Computed values

formula & space group & case & theory & remark & result & measured \\
\hline
Au (gold) & - & - & r2SCAN & - & density of states within about 0.2 eV of the Fermi level 0.270 states/eV per atom; mean Fermi velocity 14.27 10⁵ m/s; Drude plasma energy (mean over directions) 9.144 eV; resistivity times mean free path, ρλ (mean over directions) 8.504 10⁻¹⁶ Ω m² & plasma energy = 8.6 eV (Drude model) \\
delta-AuSn & P63/mmc & +3% biaxial strain in the (11-20) plane & PBEsol & - & density of states within about 0.2 eV of the Fermi level 0.339 states/eV per atom; mean Fermi velocity 11.07 10⁵ m/s; mean in-plane stress, positive in tension 2.635 GPa & - \\
Ti2SiC & P-6m2 & - & rev-vdW-DF2 & - & density of states within about 0.2 eV of the Fermi level 0.367 states/eV per atom; mean Fermi velocity 4.133 10⁵ m/s & - \\
LuAu2 & I4/mmm & using the ScAu2 cell parameters & PBEsol & - & density of states within about 0.2 eV of the Fermi level 0.301 states/eV per atom; mean Fermi velocity 7.365 10⁵ m/s; shear modulus (Hill average) 62.61 GPa; Young's modulus (Hill average) 168.8 GPa; elastic constant C11 216.4 GPa; elastic constant C12 179.4 GPa & - \\
D022 titanium trialuminide & I4/mmm & P = 9 GPa & rVV10 & - & density of states within about 0.2 eV of the Fermi level 0.411 states/eV per atom; mean Fermi velocity 4.758 10⁵ m/s & - \\
ordered InAs0.5Sb0.5 & R-3m & (11-20) surface, 6.2 Å slab & PBE & - & density of states within about 0.2 eV of the Fermi level 0.699 states/eV per atom & - \\
IrCu2 & I4/mmm & - & r2SCAN & - & density of states within about 0.2 eV of the Fermi level 0.830 states/eV per atom; mean Fermi velocity 3.939 10⁵ m/s; Drude plasma energy (mean over directions) 6.688 eV; Drude plasma energy (in the basal plane) 7.752 eV; Drude plasma energy (along c) 3.741 eV; resistivity times mean free path, ρλ (mean over directions) 6.963 10⁻¹⁶ Ω m² & - \\
Mo3ZrN4 & P-6m2 & - & r2SCAN & - & density of states within about 0.2 eV of the Fermi level 0.410 states/eV per atom; shear modulus (Hill average) 145.1 GPa; Young's modulus (Hill average) 378.6 GPa; elastic constant C11 554.1 GPa; elastic constant C12 212.7 GPa; elastic constant C13 207.4 GPa & - \\
Cu3Sn & P6_3/mmc & using the Ni3Sn cell parameters & PBEsol & - & density of states within about 0.2 eV of the Fermi level 0.240 states/eV per atom & - \\
α-Ta2C & P-3m1 & - & r2SCAN+rVV10 & - & density of states within about 0.2 eV of the Fermi level 0.222 states/eV per atom & - \\
MgPdBi & F-43m & - & r2SCAN & - & density of states within about 0.2 eV of the Fermi level 0.375 states/eV per atom; mean Fermi velocity 8.712 10⁵ m/s & - \\
VPtNi & Imm2 & (010) surface, 9.1 Å film & PW91 & - & density of states within about 0.2 eV of the Fermi level 1.315 states/eV per atom & - \\
L12 ScPt3 & - & - & rSCAN & - & density of states within about 0.2 eV of the Fermi level 0.659 states/eV per atom; mean Fermi velocity 4.110 10⁵ m/s & - \\
MgZnSn & F-43m & - & TPSS & - & density of states within about 0.2 eV of the Fermi level 0.243 states/eV per atom; mean Fermi velocity 9.063 10⁵ m/s & - \\
CaNi2Si2 & I4/mmm & - & PBE+SOC & - & density of states within about 0.2 eV of the Fermi level 0.583 states/eV per atom & - \\
TiCuAl & I4mm & - & PBEsol & - & density of states within about 0.2 eV of the Fermi level 0.723 states/eV per atom; mean Fermi velocity 2.978 10⁵ m/s; shear modulus (Hill average) 68.26 GPa; Young's modulus (Hill average) 175.0 GPa; elastic constant C11 182.7 GPa; elastic constant C12 104.4 GPa & - \\
MoAg & Pmma & - & LDA+SOC & - & density of states within about 0.2 eV of the Fermi level 0.828 states/eV per atom; mean Fermi velocity 3.835 10⁵ m/s & - \\
TiTa2Al & P4/mmm & - & AM05 & - & density of states within about 0.2 eV of the Fermi level 1.083 states/eV per atom; mean Fermi velocity 2.917 10⁵ m/s & - \\
Hf2WCN2 & P3m1 & - & r2SCAN & - & density of states within about 0.2 eV of the Fermi level 0.502 states/eV per atom; shear modulus (Hill average) 178.7 GPa; Young's modulus (Hill average) 443.8 GPa; elastic constant C11 541.8 GPa; elastic constant C12 170.8 GPa; elastic constant C13 100.8 GPa & - \\
NaCl-type lanthanum phosphide & - & P = 2 GPa & BLYP & doubtful & density of states within about 0.2 eV of the Fermi level 0.064 states/eV per atom & - \\
Li2PbSn & P4/mmm & - & rVV10 & doubtful: the k-mesh, or the interpolation on it, may be too coarse & density of states within about 0.2 eV of the Fermi level 0.405 states/eV per atom; mean Fermi velocity 9.868 10⁵ m/s & - \\
ordered In0.5Ga0.5As0.5P1.5 & P3m1 & - & PBEsol & - & density of states within about 0.2 eV of the Fermi level 0.139 states/eV per atom & - \\
TiCuAl2 & P4/mmm & - & r2SCAN & - & density of states within about 0.2 eV of the Fermi level 0.493 states/eV per atom; mean Fermi velocity 4.112 10⁵ m/s & - \\
Be (beryllium) & P6_3/mmc & - & r2SCAN & - & density of states within about 0.2 eV of the Fermi level 0.071 states/eV per atom; Drude plasma energy (mean over directions) 6.044 eV; Drude plasma energy (in the basal plane) 6.449 eV; Drude plasma energy (along c) 5.136 eV; resistivity times mean free path, ρλ (mean over directions) 18.24 10⁻¹⁶ Ω m²; resistivity times mean free path, ρλ (in the basal plane) 16.45 10⁻¹⁶ Ω m² & - \\